Simulation summary

Crystal, Symmetry, Theory, Result
NbV2SiC4, P3m1, PET-OMAD-S (machine-learned potential), unit cell volume 93.30 Å³; number of formula units Z 1; volume per atom 11.66 Å³
TiPdPtGa, F-43m, MACE-MPA-0 (machine-learned potential), unit cell volume (16 atoms) 247.2 Å³
Cs4Rb2Zn2O5, Cm, r2SCAN, unit cell volume 633.6 Å³; number of formula units Z 2
Li2AuIn2, I4_1/amd, r2SCAN, unit cell volume 416.2 Å³; number of formula units Z 4
Zr4Cr, R-3m, vdW-DF3-opt1, unit cell volume (hexagonal axes) 298.4 Å³; number of formula units Z 3
Cd3HgSe4, Pm, LDA, unit cell volume 221.6 Å³; number of formula units Z 1
ordered SnSe0.5Te0.5, P4/mmm, SevenNet-l3i5 (machine-learned potential), unit cell volume (4 atoms) 121.2 Å³
Ag4Zn, P2_13, r2SCAN, unit cell volume 336.2 Å³; number of formula units Z 4
MgAg2In, Fm-3m, LDA, unit cell volume 281.6 Å³; number of atoms in the cell 16; volume per atom 17.60 Å³
CdIn2SnAs4, I-42m, PET-MAD-S 1.6 (machine-learned potential), unit cell volume (Z = 2) 454.2 Å³
BaTi2Se5, Cm, r2SCAN, unit cell volume (Z = 8) 1612 Å³; volume per atom 25.19 Å³
NiHgPb4, I422, PBEsol, unit cell volume (12 atoms) 295.3 Å³
La2Ni4CuSi3, P-4m2, r2SCAN, unit cell volume 160.9 Å³; number of atoms in the cell 10; volume per atom 16.09 Å³
Li2AgPb, F-43m, PBEsol+D3(BJ), unit cell volume (16 atoms) 273.1 Å³
Mn2CoGe, Imm2, r2SCAN, unit cell volume 105.0 Å³; number of formula units Z 2
Cd2V2O7, Fd-3m, r²SCAN+U, unit cell volume 977.7 Å³; number of formula units Z 8; volume per atom 11.11 Å³
Pd6Ag3Te, P2_1/m, r2SCAN, unit cell volume (Z = 2) 328.4 Å³
hcp Au, P63/mmc, r²SCAN+rVV10, unit cell volume (2 atoms) 34.78 Å³
AlBN2, P-6m2, PBE+D4, unit cell volume (4 atoms) 47.70 Å³
Hf4Al3, P6/mmm, r²SCAN+rVV10, unit cell volume (Z = 1) 132.4 Å³
C15 ZrMo2, -, HSE06+D3, unit cell volume (Z = 8) 415.0 Å³
CdHgZnSe3, Cm, PBE, unit cell volume (12 atoms) 334.6 Å³; volume per atom 27.88 Å³
NiAl, P-6m2, PBE, unit cell volume (2 atoms) 25.17 Å³; volume per atom 12.59 Å³
KLaIn2I6, R3, r2SCAN, "unit cell volume (hexagonal axes, Z = 3) 1465 Å³"